Computed values

compound, symmetry, system, theory, defect emission linewidth (FWHM) at room temperature [eV], Huang–Rhys parameter S of the defect center
orthorhombic Ti2ZrPb3O9, "Pmm2, no. 25", N_O, "the study of a defect (r2SCAN, along one configuration coordinate)", 0.55, 14.1